Simulation summary

PBEsol+DMFT gives a (100)-cut slab of ZrCoBC (approximately 10 Å thick, indexed in the ordered unit cell, with Pt on the outermost Co sites) a Sommerfeld coefficient γ of 4.084 mJ/(mol K²).
r²SCAN predicts that Na4PuHf3S8 [R-3m, #166] has a ΔE_hull of 52 meV atom⁻¹, an energy of cohesion of 4.86 eV per atom, an electronic DOS g(EF) of 0.33 per eV per atom, an unrenormalized Sommerfeld coefficient γ0 of 12.5 mJ/(mol K²), a mass per unit volume of 5.75 g/cm³ and a formation energy with SOC of -1.716 eV per atom.